| Compound | Space group | Theory | Remark | Result |
|---|---|---|---|---|
| Li7NbO4F4 | Fmm2 | HSE06 hybrid DFT | - | unit cell volume 546.6 Å³; number of formula units Z 4 |
| rhombohedral Sc3Fe2Ru6Ni | R-3m, #166 | r2SCAN meta-GGA | doubtful | cell volume V (hexagonal axes) 556.1 Å³; number of formula units Z 3 |
| cubic AgPb3Se3Br | Pm-3m, #221 | r2SCAN+rVV10 | - | cell volume V (8 atoms) 223.1 Å³ |
| LaYCuSi3 | Fmmm | r2SCAN meta-GGA | - | volume of the conventional unit cell 965.3 Å³; number of formula units Z 8; volume per atom 20.11 Å³ |
| Rb2LiIrF6 | Fm-3m | rev-vdW-DF2 | - | unit cell volume 565.9 Å³; number of atoms in the cell 40 |
| monoclinic Mg2ZnO3 | Cc, #9 | DFT (PBEsol) | - | conventional cell volume 284.8 Å³; number of atoms in the cell 24 |
| triclinic VReO6 | P1, #1 | r2SCAN meta-GGA | - | volume of the unit cell 104.0 Å³; number of atoms in the cell 8; volume per atom 13.00 Å³ |
| monoclinic Ag8Cu | C2/m, #12 | DFT (PBEsol) | - | volume of the conventional unit cell 289.4 Å³; number of atoms in the cell 18 |
| trigonal AuIn2SnBi | P3m1, #156 | DFT-LDA | - | conventional cell volume (Z = 1) 129.6 Å³ |
| URe4B4 | P42/nmc | r2SCAN meta-GGA | - | unit cell volume 215.6 Å³; number of atoms in the cell 18 |
| tetragonal InF | P4/nmm, #129 | r2SCAN+U | - | conventional cell volume (4 atoms) 79.68 Å³; volume per atom 19.92 Å³ |
| orthorhombic Bi2PtO4 | Cmce, #64 | r2SCAN+D4 | - | unit cell volume (28 atoms) 464.5 Å³ |
| orthorhombic Sm2SiO4Se | Pbcm, #57 | r2SCAN meta-GGA | - | cell volume V (32 atoms) 474.9 Å³; volume per atom 14.84 Å³ |
| LaAlO3 | P63/mmc | AM05 | - | cell volume V (Z = 2) 134.0 Å³ |
| triclinic LaN2 | P-1, #2 | HSE06 hybrid DFT | - | unit-cell volume (6 atoms) 87.78 Å³; volume per atom 14.63 Å³ |
| NaLaZr2O6 | P4/mmm | DFT (PBEsol) | - | unit cell volume 137.4 Å³; number of atoms in the cell 10; volume per atom 13.74 Å³ |
| orthorhombic TaNb3N4 | Pmm2, #25 | PET-MAD-S 1.6 (machine-learned potential) | doubtful: it relaxed to a cell whose proportions differ from the given one's by over 8% | unit-cell volume (16 atoms) 174.7 Å³ |
| Zr2HfN3 | P-3m1 | DFT (PBEsol) | - | volume of the conventional unit cell (6 atoms) 70.00 Å³; volume per atom 11.67 Å³ |
| cubic Ge6SiO8 | F-43m, #216 | optB86b-vdW+U | - | unit cell volume (60 atoms) 969.5 Å³ |
| monoclinic BeP2O6 | P21/c, #14 | r2SCAN meta-GGA | - | volume of the conventional unit cell 418.0 Å³; number of formula units Z 4; volume per atom 11.61 Å³ |
| Hf4ZnCu | P4/mmm | DFT (PBEsol) | - | unit cell volume (Z = 1) 111.3 Å³ |
| orthorhombic LiNaTa2Se6 | Amm2, #38 | DFT (PBEsol) | - | volume of the conventional unit cell 644.6 Å³; number of formula units Z 2 |
| monoclinic Mn2GaC | C2/m, #12 | PET-OMat-S (machine-learned potential) | - | unit-cell volume (Z = 2) 90.08 Å³ |
| rhombohedral GaAlSb2 | R3m, #160 | r2SCAN meta-GGA | - | cell volume (hexagonal axes, 12 atoms) 350.7 Å³ |
| hexagonal TiWAl | P-6m2, #187 | r2SCAN meta-GGA | - | unit cell volume 47.38 Å³; number of atoms in the cell 3 |
| tetragonal YIn4N5 | I4/m, #87 | GFN1-xTB (tight binding) | - | unit cell volume 150.3 Å³; number of formula units Z 2 |
| Cd4Se2STe | Pmm2 | Stillinger-Weber (force field) | - | conventional cell volume 227.0 Å³; number of atoms in the cell 8 |
| orthorhombic CaMgAl | Imma, #74 | AM05 | - | unit-cell volume (Z = 4) 288.2 Å³; volume per atom 24.02 Å³ |
| trigonal Ba3Se2Po | P-3m1, #164 | PET-MAD-S 1.6 (machine-learned potential) | - | volume of the unit cell (6 atoms) 235.8 Å³; volume per atom 39.30 Å³ |
| trigonal AgCuAu3Sn3 | P3m1, #156 | DFT (PBEsol) | - | cell volume V (Z = 1) 165.5 Å³ |
| triclinic FeGe3 | P-1, #2 | r2SCAN meta-GGA | - | unit cell volume (Z = 2) 126.8 Å³; volume per atom 15.85 Å³ |
| rhombohedral Sc5Ti4N7 | R-3m, #166 | r2SCAN meta-GGA | - | conventional cell volume (hexagonal axes, 48 atoms) 565.0 Å³; volume per atom 11.77 Å³ |